Simulation summary

crystal; space group; method; total magnetic moment allowing for noncollinear order [μB per formula unit]
Fe2MnB2; Cmmm; r²SCAN, by a search for non-collinear orders; 6.94
ScFe3O6; P21; r²SCAN+U, by a search for non-collinear orders; 1.29